crystal & space group & theory & result \\
\hline
Ti$_2$Tl & No. 139 & MACE-MPA-0 (machine-learned potential) & unit cell volume 113.7 Å³; number of formula units Z 2 \\
GaAlAsSb & No. 156 & PBE+D3 & cell volume V 105.9 Å³; number of formula units Z 1 \\